| formula | space group | functional | remark | result |
|---|---|---|---|---|
| orthorhombic Sc3SrAs3 | Pnma, #62 | r²SCAN | - | magnetic moment per formula unit 0.00 μB |
| hexagonal BiAgSr | P63/mmc, #194 | GGA-PBEsol | - | total spin moment 0.00 μB/formula unit |
| orthorhombic hafnium carbodiimide | Pbcn, #60 | r²SCAN | - | magnetic moment per formula unit 0.00 μB |
| Sr5NiPd2Zn2 | Cmcm | r²SCAN | - | net magnetic moment per f.u. 0.00 Bohr magnetons |
| tetragonal VAl8Ga7Ag16S32 | I-4, #82 | r2SCANh | the magnetic order is undecided | magnetic moment 2.00 μB per formula unit |
| rhombohedral Ni5PtCo | R3m, #160 | GGA-PBEsol | another spin order may be lower | magnetic moment 5.24 μB per formula unit |
| rhombohedral Fe2V3NaO8 | R3m, #160 | r²SCAN | another spin order may be lower | net magnetic moment per f.u. 5.95 Bohr magnetons |
| rhombohedral Cu2NaSi | R-3m, #166 | GGA-PBE | - | total magnetic moment 0.00 μB/formula unit |
| Th3N4 | I-43d | r²SCAN | - | magnetic moment per formula unit 0.00 μB |
| Y-123 (yttrium barium copper oxide) | - | r²SCAN | - | magnetic moment 0.00 μB per formula unit |
| orthorhombic barium magnesium fluoride | Cmc21, #36 | r2SCAN+rVV10 | - | total magnetic moment 0.00 μB per formula unit |
| hexagonal GaFe2Ti2C3 | P63/mmc, #194 | r²SCAN | - | net moment 0.00 μB/formula unit |
| rhombohedral Re2NiEu4O12 | R3m, #160 | r2SCAN+U | - | total magnetic moment 30.00 μB per formula unit |
| monoclinic Ag2NiY8 | Cm, #8 | r²SCAN | - | net moment per formula unit 1.2 μB |
| orthorhombic CaLiP | Pnma, #62 | r²SCAN | - | magnetic moment 0.00 μB per formula unit |
| tetragonal Co2HfSi2 | I4/mmm, #139 | r²SCAN | - | total spin moment 0.00 μB per formula unit |
| tetragonal MnLiP | P4/nmm, #129 | HSE | - | net moment 0.00 μB/formula unit |
| Cr7(PO4)6 | P-1 | HSE | - | M_tot 0.00 μB per formula unit |
| orthorhombic Ga5Ru2Ge | Pnnm, #58 | GGA-PBEsol | - | magnetic moment 0.00 μB per formula unit |
| ScVO2Cl2 | Pmm2 | HSE06+D3(BJ) | other calculations of this phase find no net moment | magnetic moment 2.00 μB/formula unit |
| trigonal titanium dibromide | P-3m1, #164 | optB88-vdW | in its own antiferromagnetic order | magnetic moment per formula unit 0.00 μB |
| Mg7Al22O40 | Cm | r2SCAN0 | - | net moment 0.00 μB/formula unit |
| monoclinic Ra2P2S6 | P21/c, #14 | r²SCAN | - | magnetic moment 0.00 μB/formula unit |
| tetragonal CrBa3O5 | P4/ncc, #130 | r2SCAN+U | - | total spin moment per formula unit 0.00 μB |
| rhombohedral RuSc2PbO6 | R3, #146 | PBEsol+SOC | another spin order may be lower | net magnetic moment per f.u. 1.98 Bohr magnetons |
| trigonal titanium ditelluride | P-3c1, #165 | r2SCAN+rVV10 | - | magnetic moment 0.00 μB/formula unit |
| orthorhombic CoSrO2 | Cmcm, #63 | r2SCAN+U | - | total magnetic moment 0.00 μB per formula unit |
| Bi2ScAlO6 | R3 | HSE | - | net moment per formula unit 0.00 μB |
| triclinic Mn6O11F | P1, #1 | r2SCAN+U | - | total spin moment per formula unit 0.00 μB |
| tetragonal Hf2ScAuBa6Ge2O18 | I4/mmm, #139 | r²SCAN | - | total magnetic moment 0.00 μB per formula unit |
| hexagonal AlMg3P3 | P63mc, #186 | r²SCAN | - | magnetic moment 0.00 μB per formula unit |
| Bi3AlS6 | Cmc21 | r2SCAN+rVV10 | - | magnetic moment 0.00 μB per formula unit |